[MACE-MPA-0 (machine-learned potential)] PbCdSn₂TeSe₃ (space group C2): maximum zone-centre phonon frequency ω_max of the modelled cell = 139.2 cm^-1, total energy with respect to the Pmmm-ordered phase = -4.837 meV per atom
[HSE06+D3(BJ)] Zr₃SnSe₈ (space group R-3m): maximum zone-centre phonon frequency ω_max of the modelled cell = 272.0 cm^-1, enthalpy of mixing ΔH_mix from the R-3m end members SnSe₂ and ZrSe₂ = 46.89 meV per atom
[r2SCAN] Au₂MnZrSe₄ (space group Fmm2): maximum zone-centre phonon frequency ω_max of the modelled cell = 255.4 cm^-1, largest single-site spin moment (m_max) = 4.395 Bohr magnetons
[PET-OMAD-S+D3(BJ) (machine-learned potential)] SbNSe (space group P21/c) (remark: doubtful: the cell isn't fully relaxed): maximum zone-centre phonon frequency ω_max of the modelled cell = 2344 cm^-1
[r2SCAN] SrAlSiP₃ (space group P2₁): maximum zone-centre phonon frequency ω_max of the modelled cell = 494.7 cm^-1
[HSE06] KAgH₃ (space group I4/mmm): maximum zone-centre phonon frequency ω_max of the modelled cell = 1656 cm^-1
[PET-OMat-S+D3(BJ) (machine-learned potential)] fluorite-type BaBr2 (space group Fm-3m): maximum zone-centre phonon frequency ω_max of the modelled cell = 120.8 cm^-1
[PET-OMat-S (machine-learned potential)] Ni₂PtFe (space group P4/mmm): maximum zone-centre phonon frequency ω_max of the modelled cell = 260.7 cm^-1, enthalpy of mixing ΔH_mix from the Pm-3m end members Ni₃Fe and Pt₃Fe = -46.17 meV per atom